crystal; space group; case; functional; four-phonon (4ph) share of scattering among the phonons responsible for heat transport at 300 K from the Peierls–Boltzmann equation in r2SCAN [%]; Λ50 at 300 K (phonon BTE, r2SCAN) [nm]
trigonal CeHfTaO6; P312, trigonal; temperature: 300; r²SCAN; 5.1; 28.3
La2CuThO6; P4/mmm; temperature: 300; r²SCAN; 4.6; 18.0
MgMn(CN2)2; R-3m; temperature: 300; r²SCAN; 28.0; 17.0